First-principles data

According to r2SCAN+rVV10, amorphous 41.7Ta<sub>2</sub>O<sub>5</sub>–25Bi<sub>2</sub>O<sub>3</sub>–33.3TiO<sub>2</sub> (mol%) (remark: a learned potential made the glass; this method failed its lab check; its conductivities tend to be low) has a Allen-Feldman thermal conductivity (600 K) of 0.788 W/(m K).
According to r2SCAN+rVV10, amorphous Zn53Ga39Sn8 oxide (remark: a learned potential made the glass; this method failed its lab check; its conductivities tend to be low) has a Allen-Feldman thermal conductivity (100 K) of 0.471 W/(m K), a Allen-Feldman thermal conductivity (150 K) of 0.612 W/(m K), a Allen-Feldman thermal conductivity (200 K) of 0.704 W/(m K), a Allen-Feldman thermal conductivity (250 K) of 0.767 W/(m K), a Allen-Feldman thermal conductivity (400 K) of 0.863 W/(m K) and a Allen-Feldman thermal conductivity (500 K) of 0.892 W/(m K).